Computed values

Calculations on BaAu6Zn12 (R-3m) with r²SCAN yield a Fermi-level density of states of 0.27 per eV per atom.
Calculations on CaSrSi3 (Cmcm, orthorhombic) with r²SCAN yield a Fermi-level density of states of 0.38 per eV per atom.
With r²SCAN, we obtain for IrMnCrTi (F-43m, cubic) a Fermi-level density of states of 0.029 per eV per atom.
With r²SCAN, we obtain for TiAu3Al (Pm-3m) a Fermi-level density of states of 0.59 per eV per atom.
Calculations on Nb2AuAgS4 (P-3m1, trigonal) with r²SCAN yield a Fermi-level density of states of 0.064 per eV per atom.
Calculations on ZnPdRh2Sc4 (R-3m, rhombohedral) with r²SCAN yield a Fermi-level density of states of 0.55 per eV per atom.
Calculations on Mn5Ta4Zr (P4/mmm, tetragonal) with r²SCAN yield a Fermi-level density of states of 0.36 per eV per atom.
Calculations on Mo5VNb4 (P4/mmm, tetragonal) with r²SCAN yield a Fermi-level density of states of 0.58 per eV per atom.
Calculations on RbCuPtSe3 (P21/m) with r2SCAN+rVV10 yield a Fermi-level density of states of 0.27 per eV per atom.
With r²SCAN, we obtain for Ti4RhS8 (C2/m, monoclinic) a Fermi-level density of states of 0.46 per eV per atom.
With r²SCAN, we obtain for Mg3Sc2Y3 (Immm, orthorhombic) a Fermi-level density of states of 1.13 per eV per atom.
With r²SCAN, we obtain for LaAgAuSi2 (I-4m2) a Fermi-level density of states of 0.25 per eV per atom.
Calculations on La3RuSi3 (C2/m) with r²SCAN yield a Fermi-level density of states of 0.42 per eV per atom.
Calculations on Co4YLaB4 (P4/mmm, tetragonal) with r²SCAN yield a Fermi-level density of states of 0.39 per eV per atom.
With r²SCAN, we obtain for Pt2IrTi (P4/mmm, tetragonal) a Fermi-level density of states of 0.58 per eV per atom.
With r²SCAN, we obtain for In2Pt3Si (Cmcm, orthorhombic) a Fermi-level density of states of 0.29 per eV per atom.
Calculations on LaHfTaIr2 (I-4m2) with r²SCAN yield a Fermi-level density of states of 0.56 per eV per atom.
With r²SCAN, we obtain for Fe7Ga3 (C2/m) a Fermi-level density of states of 0.42 per eV per atom.
Calculations on Sc5PdPt4 (P4/mmm) with r²SCAN yield a Fermi-level density of states of 0.54 per eV per atom.
Calculations on Sc5NiAl4 (P4/mmm) with r²SCAN yield a Fermi-level density of states of 0.41 per eV per atom.
With r²SCAN, we obtain for Sc4CPS2 (P2/m, monoclinic) a Fermi-level density of states of 0.23 per eV per atom.
Calculations on Zr3CrS6 (R-3, rhombohedral) with r²SCAN yield a Fermi-level density of states of 0.28 per eV per atom.
With r²SCAN, we obtain for IrZrAs (Imm2, orthorhombic) a Fermi-level density of states of 0.33 per eV per atom.
With r²SCAN, we obtain for AuTi2O (Cmcm, orthorhombic) a Fermi-level density of states of 0.64 per eV per atom.
Calculations on Pt8Ca3As (R3m, rhombohedral) with r²SCAN yield a Fermi-level density of states of 0.44 per eV per atom.
With r²SCAN, we obtain for La3Rh2C2N3 (I4/mmm, tetragonal) a Fermi-level density of states of 0.23 per eV per atom.
With r²SCAN, we obtain for Al4Ga4Zn (I4/mmm, tetragonal) a Fermi-level density of states of 0.36 per eV per atom.
Calculations on YTeS (Immm, orthorhombic) with r2SCAN+rVV10 yield a Fermi-level density of states of 0.13 per eV per atom.
With r²SCAN, we obtain for BaAu2Ga3 (C2/m) a Fermi-level density of states of 0.43 per eV per atom.
With r2SCAN+U, we obtain for IrCoO4 (Cmmm, orthorhombic) a Fermi-level density of states of 0.25 per eV per atom.
With r²SCAN, we obtain for CuHf3O (Cmcm, orthorhombic) a Fermi-level density of states of 0.77 per eV per atom.
Calculations on Sn3Pt2PdYLa2 (Amm2, orthorhombic) with r²SCAN yield a Fermi-level density of states of 0.33 per eV per atom.